Calculations on a-Si28.2Sc6.2O65.6 with DFT-r2SCAN (remark: a learned potential made the glass) yield a formation energy of -3.022 eV/atom.
With DFT-r2SCAN, we obtain for a-Si26.4La8.1Al4.3O41N20.2 (remark: a learned potential made the glass) a formation energy of -2.437 eV/atom.
Calculations on a-Si24.3Ta9.9O50.7N15.1 with DFT-r2SCAN (remark: a learned potential made the glass) yield a formation energy of -2.406 eV/atom.
With DFT-r2SCAN, we obtain for amorphous La36Si36Mg22Ti6 oxynitride with 23% N (remark: a learned potential made the glass) a formation energy of -2.797 eV/atom.
Calculations on a-GeSbTe (atomic ratio Ge:Sb:Te = 20:19:61) with r²SCAN+D3 (remark: a learned potential made the glass) yield a formation energy of 0.00493 eV/atom.
Calculations on amorphous As16Ge14Si11Se59 with r²SCAN+D3 (remark: a learned potential made the glass) yield a formation energy of -0.197 eV/atom.
Calculations on amorphous Al63Si28Y9 oxide with DFT-r2SCAN (remark: a learned potential made the glass) yield a formation energy of -3.125 eV/atom.
With r²SCAN+D3, we obtain for amorphous As45Te55 (remark: a learned potential made the glass) a formation energy of 0.112 eV/atom.
With DFT-r2SCAN, we obtain for a-Sr17.8Si15Al7.7O59.4 (remark: a learned potential made the glass) a formation energy of -3.170 eV/atom.